| crystal | space group | method | result |
|---|---|---|---|
| C$_7$H$_5$FeNO$_5$ | P2$_1$/c, monoclinic | r²SCAN+rVV10 | mean Bader charge (N) -1.34 e; mean Bader charge (H) 0.31 e; mean Bader charge (Fe) 1.64 e; mean Bader charge (C) 0.64 e; mean Bader charge (O) -1.26 e |
| Rb2WAs2O9 | P-1 | r2SCAN | mean Bader charge (Rb) 0.91 e; mean Bader charge (W) 3.08 e; mean Bader charge (As) 2.81 e; mean Bader charge (O) -1.17 e |
| TlPuO | P4/nmm, tetragonal | r2SCAN | mean Bader charge (Tl) -0.49 e; mean Bader charge (Pu) 1.82 e; mean Bader charge (O) -1.33 e |
| Zr2PdPtCu2Al2 | P-4m2 | r2SCAN | mean Bader charge (Zr) 1.64 e; mean Bader charge (Pd) -1.84 e; mean Bader charge (Pt) -2.46 e; mean Bader charge (Cu) -0.70 e; mean Bader charge (Al) 1.21 e |
| C$_{10}$H$_{12}$N$_6$O | C2/c, monoclinic | r²SCAN+rVV10 | mean Bader charge (C) 0.61 e; mean Bader charge (H) 0.09 e; mean Bader charge (O) -0.52 e; mean Bader charge (N) -1.10 e |
| Hf$_2$Cu$_2$Al$_3$ | Cmcm, orthorhombic | r2SCAN | mean Bader charge (Hf) 1.01 e; mean Bader charge (Cu) -1.15 e; mean Bader charge (Al) 0.10 e |
| C$_6$H$_8$CdN$_6$O$_6$ | P2$_1$/c, monoclinic | r²SCAN+rVV10 | mean Bader charge (Cd) 1.39 e; mean Bader charge (C) 1.31 e; mean Bader charge (O) -1.26 e; mean Bader charge (N) -0.96 e; mean Bader charge (H) 0.51 e |
| La2CoGa2 | P-1 | r2SCAN | mean Bader charge (La) 1.21 e; mean Bader charge (Co) -0.84 e; mean Bader charge (Ga) -0.79 e |
| Cu7Ga | Fm-3m | r2SCAN | mean Bader charge (Cu) -0.04 e; mean Bader charge (Ga) 0.26 e |
| CaAsO3 | P-1 | r2SCAN | mean Bader charge (Ca) 1.65 e; mean Bader charge (As) 2.28 e; mean Bader charge (O) -1.31 e |
| Zr6TiIn | P4/mmm | r2SCAN | mean Bader charge (Zr) 0.21 e; mean Bader charge (Ti) 0.21 e; mean Bader charge (In) -1.48 e |
| Ba$_2$AuZn$_5$ | Cmcm, orthorhombic | r2SCAN | mean Bader charge (Ba) 1.22 e; mean Bader charge (Au) -1.12 e; mean Bader charge (Zn) -0.26 e |
| ordered Hf$_{0.5}$Zr$_{0.5}$Ga$_3$ | P4/mmm, tetragonal | r2SCAN | mean Bader charge (Hf) 1.32 e; mean Bader charge (Zr) 1.31 e; mean Bader charge (Ga) -0.44 e |
| ZnAlON | Pca2$_1$, orthorhombic | r2SCAN | mean Bader charge (Zn) 1.05 e; mean Bader charge (Al) 2.54 e; mean Bader charge (O) -1.75 e; mean Bader charge (N) -1.84 e |
| Ba$_2$NiSbN | P4/mmm, tetragonal | r²SCAN+rVV10 | mean Bader charge (Ba) 1.27 e; mean Bader charge (Ni) 0.17 e; mean Bader charge (Sb) -1.34 e; mean Bader charge (N) -1.38 e |
| C$_{10}$H$_{18}$O$_2$ | P2$_1$, monoclinic | r²SCAN+rVV10 | mean Bader charge (C) 0.15 e; mean Bader charge (H) 0.05 e; mean Bader charge (O) -1.19 e |
| AcH$_3$F$_6$ | R3m, rhombohedral | r2SCAN | mean Bader charge (Ac) 2.55 e; mean Bader charge (H) 0.75 e; mean Bader charge (F) -0.80 e |
| Sr2AuSn | P4/mmm | r2SCAN | mean Bader charge (Sr) 1.35 e; mean Bader charge (Au) -1.22 e; mean Bader charge (Sn) -1.48 e |
| Pb3O2(OH)Cl | Pmc21 | r²SCAN+rVV10 | mean Bader charge (Pb) 1.30 e; mean Bader charge (O) -1.24 e; mean Bader charge (H) 0.57 e; mean Bader charge (Cl) -0.77 e |
| BaPdZn$_2$ | R$\bar{3}$m, rhombohedral | r2SCAN | mean Bader charge (Ba) 1.20 e; mean Bader charge (Pd) -1.00 e; mean Bader charge (Zn) -0.10 e |
| LaFe | R$\bar{3}$m, rhombohedral | r²SCAN+rVV10 | mean Bader charge (La) 0.80 e; mean Bader charge (Fe) -0.80 e |
| V$_2$FePt | P4/mmm, tetragonal | r2SCAN | mean Bader charge (V) 0.95 e; mean Bader charge (Fe) -0.81 e; mean Bader charge (Pt) -1.08 e |
| Eu$_3$MgTa$_2$O$_9$ | P$\bar{3}$m1, trigonal | r2SCAN | mean Bader charge (Eu) 1.64 e; mean Bader charge (Mg) 1.76 e; mean Bader charge (Ta) 2.94 e; mean Bader charge (O) -1.40 e |
| V$_3$Mo$_3$Al$_2$ | R32, rhombohedral | r2SCAN | mean Bader charge (V) 0.58 e; mean Bader charge (Mo) -0.96 e; mean Bader charge (Al) 0.57 e |